compound	symmetry	system	theory	remark	result
C$_{18}$H$_{32}$O$_{22}$Y$_2$	P$\bar{1}$, triclinic	-	HSE06 hybrid DFT	-	calculated band gap 3.38 eV
Si$_{15.3}$Bi$_{12.9}$Pb$_{11}$O$_{60.9}$ glass	-	-	r2SCAN+rVV10	a learned potential made the glass	Cahill-Pohl minimum thermal conductivity at 300 K 0.53 W/(m K); Cahill-Pohl minimum thermal conductivity at high temperature 0.55 W/(m K); longitudinal speed of sound 3.04 km/s; transverse speed of sound 1.66 km/s
Sc-Al compound Sc$_5$Al	Cmmm, orthorhombic	-	r2SCAN meta-GGA	-	states at the Fermi level 0.54 per eV per atom
As3 In5 S3	Pmm2, orthorhombic	-	r2SCAN + spin-orbit coupling	The undoped crystal's own electrons and holes change the coefficient by 10 μV/K or more up to 10¹⁸ per cm³ at 900 K, and the second set's often at heavier doping and lower temperature too. Those values hang on the gap, and on giving electrons and holes the same relaxation time. r2SCAN usually makes a gap too narrow. HSE06 gives these bands a gap of 0.98 eV	undoped conductivity over relaxation time (600 K) 0.0058 ×10¹⁸ per Ω m s; undoped conductivity over relaxation time (900 K) 0.082 ×10¹⁸ per Ω m s
SrBi$_2$O$_6$ (strontium bismuth oxide)	P$\bar{3}$1m, trigonal	p-type carriers	r2SCAN + spin-orbit coupling	The holes are so heavy that they may hop rather than move in bands, which the calculation assumes	Seebeck coefficient at 600 K (doping 1e+18 per cm³) 844 μV/K; Seebeck coefficient at 600 K (doping 1e+19 per cm³) 646 μV/K; Seebeck coefficient at 600 K (doping 1e+20 per cm³) 448 μV/K; Seebeck coefficient at 600 K (doping 1e+21 per cm³) 252 μV/K
Br6 Cs1 Ge1 Tb1	P312, trigonal	-	r2SCAN+rVV10	4f levels left out	energy above hull 50 meV/atom; density 3.92 g/cm³
Sc-Hf-Ni-Rh compound ScHfNiRh	F$\bar{4}$3m, cubic	-	r2SCAN meta-GGA	-	calculated band gap with spin-orbit coupling 0.00 eV
Ta$_4$Si$_3$ (tantalum silicide)	Fmmm, orthorhombic	-	r2SCAN meta-GGA	-	calculated band gap 0.00 eV
CuTiO$_3$ (copper titanium oxide)	P$\bar{1}$, triclinic	-	r2SCAN meta-GGA	-	net moment 0.00 μB/atom
SrBiO2Br	Cmcm	O vacancy	HSE06 hybrid DFT	further charges may be stable	transition level above valence band (+2/0) 2.12 eV; transition level below conduction band (+2/0) 2.14 eV; transition level above valence band (0/-1) 3.90 eV; transition level below conduction band (0/-1) 0.35 eV
half-Heusler ScPtSb	-	neutral point defect Vac$_{Sb}$, Sb-rich limit	r2SCAN meta-GGA	ends as Pt on Sb's site beside a vacancy of Pt	defect formation energy 4.21 eV
Na4Sr2TiAs4	Cc	-	HSE06 hybrid DFT	-	energy of formation -0.89 eV/atom
Ba1 Co1 O8 S2	R$\bar{3}$, rhombohedral	-	DFT (PBEsol)	-	largest spin moment on one atom 2.623 μB
O6 Sr1 Te1 Zr1	P312, trigonal	-	DD-r2SCANH with spin-orbit coupling	-	excess of the least direct gap over the band gap by DD-r2SCANH 0.07 eV
Al17O21N3	P1	C on N's site, site 1a at 0.48 0.24 0.51, in the growth that favours it most	r2SCAN with HSE06 band edges	-	formation energy with Fermi level at valence band top (charge 0) 2.30 eV; formation energy with Fermi level at valence band top (charge -1) 5.38 eV
Ca-Rh-Zn compound CaRh$_2$Zn$_4$	P4$_2$/mnm, tetragonal	-	r2SCAN meta-GGA	-	unscreened plasma energy of free electrons 5.03 eV; least unscreened plasma energy over polarisations 4.33 eV; lowest plasmon 6.34 eV; plasmonic quality −ε1/ε2 at 633 nm 0.45; sunlight absorbed by an opaque piece 36 %; daylight through a 10 nm film 30 %
Hf-Pd compound HfPd$_3$	Pm$\bar{3}$m, cubic	-	DFT (PBEsol)	-	lowest optical phonon at the zone centre (negative if imaginary) 116.1 cm⁻¹
LiSc$_2$OsO$_6$ (lithium scandium osmium oxide)	P2$_1$/c, monoclinic	ε$_{biax}$ = +0.5% in the (001) plane	r2SCAN meta-GGA	-	volume 10.6 Å³/atom
CeNiP$_2$ (cerium nickel phosphide)	I$\bar{4}$m2, tetragonal	-	r2SCAN meta-GGA	-	interband ε2 (0.5 eV) 20; interband ε2 (0.75 eV) 17; interband ε2 (1 eV) 19; interband ε2 (1.25 eV) 22; interband ε2 (1.5 eV) 34; interband ε2 (2 eV) 19
RaPd$_2$S$_4$ (radium palladium sulfide)	P2$_1$/m, monoclinic	-	r2SCAN + spin-orbit coupling	-	valence spin splitting 0.00 meV; valence spin splitting coefficient α 0.00 eV Å; conduction spin splitting 0.00 meV; conduction spin splitting coefficient α 0.00 eV Å
In1 S1 Se1 Y1	P$\bar{6}$m2, hexagonal	-	HSE06 hybrid DFT	-	calculated band gap 1.22 eV
BeMg$_3$Te$_4$ (beryllium magnesium telluride)	Cm, monoclinic	-0.5% uniaxial strain parallel to [010]	CAM-B3LYP	-	calculated smallest direct gap 5.936 eV
La-Rh-In-Ga compound La$_2$Rh$_4$InGa$_3$	P$\bar{4}$m2, tetragonal	-	r2SCAN meta-GGA	-	permittivity at 633 nm (ε1) -0.81; permittivity at 633 nm (ε2) 19
cubic RbCl(110) on top of SiC(110) (F$\bar{4}$3m)	-	-	r2SCAN+rVV10 with HSE06 band edges	-	valence offset (film less substrate) -3.17 eV; conduction offset (film less substrate) 0.89 eV
Cu2 Se5 Te2	C2/m, monoclinic	-	r2SCAN + spin-orbit coupling	The undoped crystal's own electrons and holes change the coefficient by 10 μV/K or more up to 10²¹ per cm³ at 300 K, up to 10²¹ at 600 K and up to 10²¹ at 900 K, and the second set's often at heavier doping and lower temperature too. Those values hang on the overlap, and on giving electrons and holes the same relaxation time. r2SCAN can close a real gap	undoped Seebeck coefficient (third, 300 K) 1 μV/K; undoped Seebeck coefficient (third, 600 K) 2 μV/K; undoped Seebeck coefficient (third, 900 K) 7 μV/K
Nb-Fe-Co compound NbFeCo	Imma, orthorhombic	-	r2SCAN meta-GGA	-	resistivity times mean free path along worst axis 12.5 ×10⁻¹⁶ Ω m²; spin polarisation of current 7 %
S5 Se1 Ta1 V2	P3m1, trigonal	-	r2SCAN+D3(BJ)	doubtful	elastic constant C44 13.33 GPa; Poisson's ratio (Hill average) 0.238
V-Ru-Ir compound V$_2$Ru$_3$Ir$_3$	R$\bar{3}$m, rhombohedral	superlattice with a 2 + 2 repeat	SOGGA	-	volume 13.4 Å³/atom
CsTmZnSe$_3$ (cesium thulium zinc selenide)	Cmcm, orthorhombic	point defect Mg$_{Tm}$	r2SCAN+rVV10 with HSE06 band edges	further charges may be stable	emission width at 300 K (electron capture at charge 0) 0.52 eV
Hf-V-Sn compound HfV$_6$Sn$_6$	P6/mmm, hexagonal	-	r2SCAN meta-GGA	-	volume 18.2 Å³/atom
C7H3CdNO4	P21/c	-	r2SCAN + spin-orbit coupling	-	valence spin splitting 0.00 meV; valence spin splitting coefficient α 0.00 eV Å; conduction spin splitting 0.00 meV; conduction spin splitting coefficient α 0.00 eV Å
Na$_2$LiHoCl$_6$ (sodium lithium holmium chloride)	R3, rhombohedral	-	r2SCAN+rVV10	4f levels left out	energy above hull 12 meV/atom; density 3.01 g/cm³